Calculated properties

cubic SrZrO3(110)/tetragonal AlGaAs2(100) [zincblende (110)] heterostructure / r²SCAN+rVV10 with HSE06 band edges / valence band offset of SrZrO3 with respect to AlGaAs2 -3.14 eV / conduction band offset of SrZrO3 with respect to AlGaAs2 -0.04 eV
Na4GeSe4·14H2O (C2) / DFT-HSE06 / calculated smallest direct gap 3.46 eV / calculated electronic band gap Eg with SOC included 3.38 eV
MgAg4Ga3 (C2/m, monoclinic) / DFT-r2SCAN / absorptive part of the interband relative permittivity at 3 eV 6.4 / absorptive part of the interband relative permittivity at 5 eV 3.4
BAs (F-43m), Ga migration by the vacancy mechanism, zinc-blende, on B's site, paired with a vacancy of B, charge -3 / DFT-HSE06 (remark: The r2SCAN search in 216 sites also met a path whose top is at only about 3.4 eV) / migration barrier for 3D diffusion 3.94 eV / maximum E_saddle among steps that move the dopant 1.74 eV
RbBiSTe (R3m, rhombohedral) / RPA@r²SCAN / formation energy from the elements -0.82 eV atom⁻¹
AgCrTeO6 (Cc, monoclinic), evaluated at temperature T = 600 K / DFT-r2SCAN / frequency below which phonons contribute 50% of κL in 100 nm grains 71 cm^-1 / frequency below which phonons contribute 90% of κL in 100 nm grains 200 cm^-1
MnTiO(PO4) (C2/c) / r²SCAN+U / mean atomic volume 11.8 Å^3/atom
HfAuAl(11-20) surface (P-6m2, hexagonal), thickness t = 11.0 Å / DFT-HSE06 / WF 4.60 eV
YGe–Ge(001) interface / r²SCAN with HSE06 band edges / Ec − EF at the interface 0.512 eV / EF − Ev at the interface 0.140 eV
Cs2Ag3CeF12 (C2, monoclinic) / DFT-r2SCAN / calculated band gap 0.80 eV
cubic In2O3, Hf_In-F_i associate / DFT-r2SCAN (remark: Hf_In–F_i can rearrange into a lower defect) / charge-state transition level (+/0) referenced to the VBM 0.06 eV
RbAgIn (P21/m), neutral In vacancy, In-rich / DFT-r2SCAN / formation enthalpy 1.06 eV
BaTaP2 (R-3m) / vdW-DF-C09 (remark: without LO-TO splitting) / maximum zone-center phonon frequency (no LO-TO splitting) 358 cm^-1
CuMgZnF6(100) surface (P4_2nm, tetragonal), terminated by 3 F, with CuMgZn beneath / DFT-r2SCAN / surface energy σ 0.64 J/m²
La8P3Se4S (R-3m, rhombohedral) / r²SCAN+rVV10 / absorptive part of the interband relative permittivity at 3 eV 4.5 / absorptive part of the interband relative permittivity at 5 eV 6.8
Sc8C3OS4 (R-3m, rhombohedral) / DFT-r2SCAN / hyperbolic spectral bandwidth Δ(ħω) 0.00 eV / mean imaginary part of the interband dielectric function from 800 to 2500 nm 1.3